First-principles data

Formula  Symmetry  Case  Theory  Computed bandgap [eV]
TaRu  P4/mmm  at 12 GPa  MS-B86bl  0.0
AgBaO₂  Cmmm  -  HSE06  0.0
SnGe₂STe₂  P3̄m1  -  HSE06  0.0
Al₂Ta₃Si₄  C2  -  r2SCAN  0.0